r2SCAN with HSE06 band edges run on Y6WO12 (R-3), interstitial H, in the growth that favours it most finished: formation energy with the Fermi level at midgap = 0.43 eV
DFT (r2SCAN) run on CaPt6B3 (Cm, no. 8) finished: real relative permittivity (n² − k²) at 633 nm = -5.3, dielectric loss factor ε″ at 633 nm wavelength = 23